formula, space group, method, remark, formation enthalpy [eV per atom]
CaZn, Cmcm, r2SCAN meta-GGA, -, -0.2
LaGe, Pnma, DFT (PBEsol), -, -0.9
TiTe3, P21/m, r2SCAN+rVV10, -, -0.6
HfTe4Br6, P-1, r2SCAN+rVV10, -, -0.8
CuV3O8, Cm, r2SCAN meta-GGA, -, -2.2
In4Ga3N6Sb, R3m, r2SCAN+SOC, doubtful: it includes the strain energy of another functional's geometry, -0.1
Rb2PbMgBr6, P21/c, r2SCAN+rVV10, -, -1.6
BaAg6Al4, P-6m2, r2SCAN meta-GGA, -, -0.1